## ordered Mg₀.₂Zn₀.₈Se (P3m1, trigonal)
phonons at Γ and the response to a field (r2SCAN+rVV10) results
zero-frequency dielectric constant ε(0) given to AMSET: 8.7
effective PO phonon energy ħω_PO: 32 meV

## AgGa₅S₈ (P4̄2m, tetragonal)
phonons at Γ and the response to a field (r2SCAN) results
zero-frequency dielectric constant ε(0) given to AMSET: 8.8
effective PO phonon energy ħω_PO: 34 meV